## GaAl4Sb5 (Imm2)
r²SCAN and r²SCAN+rVV10 results
highest polar LO phonon frequency: 335 cm-1

## NbS4Te (No. 2)
r²SCAN and r²SCAN+rVV10 results
highest polar LO phonon frequency: 543 cm-1